{"compound": "AlNbO4", "space_group": "I-4m2", "system": "-2% biaxial strain in the (001) plane", "method": "r2SCAN", "(001) out-of-plane strain [%]": 2.409}
{"compound": "Hf3Si2", "space_group": "P4/mbm, tetragonal", "system": "biaxial ε_∥ = +1%, (001) plane", "method": "r2SCAN", "(001) out-of-plane strain [%]": -1.091}